DFT results

ordered SrGe0.5Si0.5 [#38]
functional: DFT (r2SCAN)
remark: metallic, and in good metals electrons carry most of the heat
bulk over shear modulus: 1.37
longitudinal sound speed: 4.65 km/s
transverse sound speed: 2.83 km/s
mean sound speed: 3.13 km/s
Debye temperature: 306 K
minimum lattice thermal conductivity: 0.62 W/(m K)

AgIn2SbO6 [#146]
functional: DFT (r2SCAN)
elastic constant (C15): 4.1 GPa

LaTaSbO [P4/nmm]
functional: TM
formation energy: -1.75 eV per atom

Y2CSe [#166], 300 K
functional: DFT (r2SCAN)
median free path (heat carriers): 23 nm
median speed (heat carriers): 2.8 km/s
median lifetime (heat carriers): 9.1 ps